HgSn2ZnTe4 [C2/m] | LDA | conventional cell volume 434.3 Å³ | number of formula units Z 2 | volume per atom 27.14 Å³